Simulation summary

With r2SCAN, we obtain for GdCu5 in P6/mmm a particle elongation (Gibbs–Wulff construction) of 1.08, a flatness of the Wulff construction of 1, a Wulff area ratio A_{hkl}/A_total for the dominant form of 33 %, a weighted surface energy of the Wulff shape of 1.496 J/m^2, a formation energy of a 5 nm nanoparticle of 0.003 eV per atom and a sphericity of the Wulff shape of 0.97.

Calculations on CsTa68S8 in Cmmm with r2SCAN yield a particle elongation (Gibbs–Wulff construction) of 1.02, a flatness of the Wulff construction of 14.49, a Wulff area ratio A_{hkl}/A_total for the dominant form of 89 % and a weighted surface energy of the Wulff shape of 0.37 J/m^2.

Calculations on Hf₄SiC₂ in Cmcm with r2SCAN yield a particle elongation (Gibbs–Wulff construction) of 1.09, a flatness of the Wulff construction of 1.025, a Wulff area ratio A_{hkl}/A_total for the dominant form of 53 %, a weighted surface energy of the Wulff shape of 2.09 J/m^2, a formation energy of a 5 nm nanoparticle of -0.625 eV per atom and a sphericity of the Wulff shape of 0.89.

With r2SCAN+rVV10, we obtain for V₃Ga₂N in P4₁32 a particle elongation (Gibbs–Wulff construction) of 1, a flatness of the Wulff construction of 1, a weighted surface energy of the Wulff shape of 2.25 J/m^2, a formation energy of a 5 nm nanoparticle of -0.533 eV per atom and a sphericity of the Wulff shape of 0.98.

With r2SCAN, we obtain for Sr₃Ga₂O₆ in I4/mmm a particle elongation (Gibbs–Wulff construction) of 1, a flatness of the Wulff construction of 1.16, a Wulff area ratio A_{hkl}/A_total for the dominant form of 36 %, a weighted surface energy of the Wulff shape of 0.91 J/m^2, a formation energy of a 5 nm nanoparticle of -2.548 eV per atom and a sphericity of the Wulff shape of 0.91.

With r2SCAN, we obtain for Co₇Ni₂ in P-31m a particle elongation (Gibbs–Wulff construction) of 1, a flatness of the Wulff construction of 1.02, a weighted surface energy of the Wulff shape of 2.374 J/m^2, a formation energy of a 5 nm nanoparticle of 0.216 eV per atom and a sphericity of the Wulff shape of 0.94.